Simulation summary

K2 Pu1 Se4 Y1 (space group P2/m, monoclinic) | r2SCAN+rVV10 | net magnetic moment: 0.62 μB/atom
SrZn2Ga3 (space group P6/mmm) | r²SCAN | permittivity at 633 nm (ε1): -9.3 | permittivity at 633 nm (ε2): 21
Cs1 K1 La2 O4 (space group P-6m2, hexagonal) | r²SCAN (remark: doubtful) | hole mass (harmonic mean over directions): 1.780 m_e
a-In-Al-Hf-O (cation ratio In:Al:Hf = 74:13:13) | r2SCAN+rVV10 (remark: a learned potential made the glass) | harmonic heat capacity (100 K): 0.158 J/(g K) | harmonic heat capacity (150 K): 0.232 J/(g K) | harmonic heat capacity (200 K): 0.289 J/(g K) | harmonic heat capacity (250 K): 0.331 J/(g K) | harmonic heat capacity (300 K): 0.362 J/(g K) | harmonic heat capacity (400 K): 0.400 J/(g K)
Fr3 Lu1 O8 P2 (space group P-3m1, trigonal), Zr_Lu | r2SCAN with HSE06 band edges | unpaired electrons (charge +1): 0.00 | unpaired electrons (charge 0): 1
Ca1 Ga2 Mg1 Pt2 (space group P-3m1, trigonal) | r²SCAN | bulk modulus: 86 GPa
Ir1 P1 Sb1 (space group Pbca, orthorhombic) | r²SCAN | formation energy: -0.63 eV/atom
As2 P1 S3 Sc6 (space group C2/m, monoclinic) | PBEsol | volume: 18.2 Å³/atom
SrHf0.75Ti0.25O3/CaZrO3, strained to KTaO3 (001) | a dielectric-dependent hybrid + spin-orbit coupling | hole barrier from the first layer into the second: 0.154 eV | theoretical first layer's gap: 4.924 eV | theoretical second layer's gap: 6.178 eV
Ba1 Cu1 Rh1 Sr1 (space group R3m, rhombohedral) | r2SCAN+rVV10 | field gradient Vzz (Ba): -7.54 ×10²¹ V/m² | field gradient's asymmetry (Ba): 0.00 | quadrupole coupling size (Ba): 43.0 MHz | highest NQR line (Ba): 21.5 MHz | field gradient Vzz (Sr): -1.59 ×10²¹ V/m² | field gradient's asymmetry (Sr): 0.00
Al4 Fe3 Ni1 (space group P4/mmm, tetragonal) | r²SCAN | plasma frequency: 3.04 eV | rms Fermi velocity: 3.83 ×10⁵ m/s | resistivity times mean free path: 22.0 ×10⁻¹⁶ Ω m² | lowest plasma frequency: 2.91 eV | highest plasma frequency: 3.11 eV | resistivity times mean free path along best axis: 20.8 ×10⁻¹⁶ Ω m²
amorphous germanium-antimony-tellurium (23 at.% Ge, 47 at.% Sb and 30 at.% Te) | r2SCAN+rVV10 (remark: a learned potential made the glass) | harmonic heat capacity (100 K): 0.177 J/(g K) | harmonic heat capacity (150 K): 0.199 J/(g K) | harmonic heat capacity (200 K): 0.208 J/(g K) | harmonic heat capacity (250 K): 0.213 J/(g K) | harmonic heat capacity (300 K): 0.216 J/(g K) | harmonic heat capacity (400 K): 0.219 J/(g K)
Ga1 Np3 O12 Tl2 (space group C2/m, monoclinic) | r²SCAN | net spin moment (with spin-orbit coupling): 0.06 μB per formula unit
Ag3 Y1 (space group I4/mmm, tetragonal) | r²SCAN | formation energy: -0.21 eV/atom
Cd1 Hg1 S1 Se1 (space group R3m, rhombohedral) | HSE06 + spin-orbit coupling | undoped Seebeck coefficient (300 K): -653 μV/K | undoped Seebeck coefficient (600 K): -373 μV/K | undoped Seebeck coefficient (900 K): -258 μV/K
Ge1 Mn1 Tb1 (space group Pnma, orthorhombic) | r²SCAN | bulk modulus: 82 GPa
C12H18 (space group R-3, rhombohedral) | r2SCAN+rVV10 | mean electron effective mass: 3.90 m_e
Lu2CdS4 thiospinel, (111) facet, terminated by half a plane of Lu, with Cd beneath | r²SCAN | theoretical gap at face: 1.42 eV
MgNi2AsO6 (space group R3), Si substituting for As, 1 in 4 | r²SCAN | density of states within about 0.4 eV of the Fermi level: 0.180 states/eV per atom | spin polarisation near the Fermi level: 99.65 % | net spin moment of the cell: 11 μB | largest spin moment on one atom: 1.500 μB
Hf1 Mg1 N4 Sc2 (space group P2/m, monoclinic), hole carriers | HSE06 + spin-orbit coupling | Seebeck coefficient at 300 K (doping 1e+18 per cm³): 468 μV/K | Seebeck coefficient at 300 K (doping 1e+19 per cm³): 279 μV/K | Seebeck coefficient at 300 K (doping 1e+20 per cm³): 133 μV/K | Seebeck coefficient at 300 K (doping 1e+21 per cm³): 46 μV/K
Ge2 In6 O9 Pt1 (space group Fm-3m, cubic) | HSE06 | theoretical least direct gap: 2.71 eV
Ca1 F2 (space group Fm-3m, cubic), +2.25% shear strain between [110] and [001] | AM05 | lowest optical phonon at the zone centre (negative if imaginary): 244.9 cm⁻¹
Ba2 Fe1 Lu1 O6 (space group Fm-3m, cubic) | r2SCAN+U | mean electron effective mass: 1.70 m_e
F4 Ni1 Zn1 (space group Cmmm, orthorhombic) | r2SCAN+U | bulk modulus: 121 GPa